Calculated properties

argyrodite-type Ag7AsS6 / DFT-PBEsol / volume of the unit cell (Z = 4) 1107 Å³ / volume per atom 19.76 Å³
VSb2Se7 [P-1] / r²SCAN+rVV10 / unit-cell volume 1043 Å³ / number of formula units Z 4
SnHfO4 [I41/amd] / r²SCAN+SOC / cell volume (24 atoms) 311.4 Å³
SnSi4C [Imm2] / vdW-DF3-opt1 / unit cell volume 223.3 Å³ / number of formula units Z 2 / volume per atom 18.61 Å³